{"compound": "YB3O6", "space_group": "No. 14", "method": "r2SCAN+rVV10", "unit cell volume (40 atoms) [Å³]": 380.0}
{"compound": "TlCuW2O8", "space_group": "No. 2", "method": "r2SCAN", "unit cell volume [Å³]": 151.6, "number of formula units Z": 1}
{"compound": "zincblende AlN", "method": "PBE", "unit cell volume (8 atoms) [Å³]": 85.19}
{"compound": "YScO3", "space_group": "No. 74", "method": "MACE-MPA-0 (machine-learned potential)", "unit cell volume [Å³]": 257.3, "number of atoms in the cell": 20}